Formula & Symmetry & Case & Functional & Electron mobility at 300 K (mean over directions) [cm²/(V s)] & Electron mobility at 300 K (in the strained plane, on average) [cm²/(V s)] & Electron mobility at 300 K (normal to the strained plane) [cm²/(V s)] & Hole mobility at 300 K (mean over directions) [cm²/(V s)] & Hole mobility at 300 K (in the strained plane, on average) [cm²/(V s)] & Hole mobility at 300 K (normal to the strained plane) [cm²/(V s)] \\
\hline
tetragonal ordered ZnS$_{0.5}$Se$_{0.5}$ & P-4m2 & -3% biaxial strain in the (001) plane & PBEsol on HSE06 bands + SOC & 576.3 & 574.8 & 579.2 & 102.0 & 114.7 & 76.74 \\